With DFT-PBEsol, we obtain for Sn3Ge4C in P3m1, trigonal a cell volume V (8 atoms) of 190.3 Å³. Calculations on YGaS3 in Ama2, orthorhombic with r2SCAN+rVV10 yield a cell volume V (Z = 4) of 506.4 Å³ and a volume per atom of 25.32 Å³. With DFT-PBEsol, we obtain for InGa2Al3As6 in P1, triclinic a cell volume V of 283.9 Å³ and a number of formula units Z of 1. With DFT-r2SCAN, we obtain for Ba2NF in R-3m, rhombohedral a cell volume V (hexagonal axes) of 275.3 Å³, a number of atoms in the cell of 12 and a volume per atom of 22.94 Å³. Calculations on FeNiCo16 in C2/m, monoclinic with MACE-MPA-0 (machine-learned potential) yield a cell volume V (Z = 2) of 395.2 Å³. Calculations on Ga2AlB2N5 in R3m, rhombohedral with DFT-r2SCAN yield a cell volume V (hexagonal axes) of 269.5 Å³, a number of atoms in the cell of 30 and a volume per atom of 8.984 Å³. With r2SCAN+U, we obtain for CoGaNbO6 in Pna21, orthorhombic a cell volume V (Z = 4) of 357.5 Å³ and a volume per atom of 9.930 Å³. With DFT-PBEsol, we obtain for Ba3ZnInGe2 in C2/c a cell volume V of 880.7 Å³ and a number of formula units Z of 4. With DFT-PBEsol, we obtain for fergusonite YNbO4 in C2/c, monoclinic a cell volume V of 289.6 Å³, a number of formula units Z of 4 and a volume per atom of 12.07 Å³. Calculations on BaAlO2(O2) in P-1, triclinic with DFT-r2SCAN yield a cell volume V of 374.9 Å³, a number of formula units Z of 4 and a volume per atom of 15.62 Å³. With DFT-r2SCAN, we obtain for Hf2Ru2SiGe3 in Amm2, orthorhombic a cell volume V of 256.4 Å³ and a number of formula units Z of 2. With DFT-r2SCAN, we obtain for Bi3SbO2Se4 in Cm, monoclinic a cell volume V of 502.3 Å³, a number of atoms in the cell of 20 and a volume per atom of 25.12 Å³. With r2SCAN+U+rVV10, we obtain for CuMnBr6 in C2/m, monoclinic a cell volume V of 436.5 Å³ and a number of formula units Z of 2. Calculations on Ta2AgCu5 in P4/mmm, tetragonal with SevenNet-0 (machine-learned potential) yield a cell volume V of 111.6 Å³ and a number of atoms in the cell of 8. Calculations on NbSnAs in P4/nmm with SevenNet-l3i5 (machine-learned potential) yield a cell volume V (6 atoms) of 117.1 Å³. With DFT-r2SCAN, we obtain for Mg2IrIn3 in P63/mmc, hexagonal a cell volume V of 251.6 Å³ and a number of formula units Z of 2. With BLYP, we obtain for HfZrTi2O8 in P2, monoclinic a cell volume V of 161.4 Å³ and a number of formula units Z of 1. With DFT-r2SCAN, we obtain for HgIn4P4Te in R3m a cell volume V (hexagonal axes, Z = 3) of 821.7 Å³. Calculations on FeNi3S4 in P-43m, cubic with r2SCAN+rVV10 (remark: doubtful) yield a cell volume V of 133.4 Å³, a number of atoms in the cell of 8 and a volume per atom of 16.68 Å³. With DFT-PBEsol, we obtain for NbMoN2 in P63/mmc a cell volume V of 81.78 Å³ and a number of formula units Z of 2. With optPBE-vdW, we obtain for Ca2IrPdZn in Cm, monoclinic a cell volume V (Z = 2) of 211.7 Å³. With r2SCAN+rVV10, we obtain for Cs2NaAmBr6 in Fm-3m, cubic a cell volume V of 1455 Å³ and a number of formula units Z of 4. With DFT-HSE06, we obtain for CaLa2PbO6 in R-3, rhombohedral a cell volume V (hexagonal axes) of 464.6 Å³ and a number of formula units Z of 3. With r2SCAN+rVV10, we obtain for InGa3Sb4 in P-43m a cell volume V of 240.2 Å³ and a number of atoms in the cell of 8.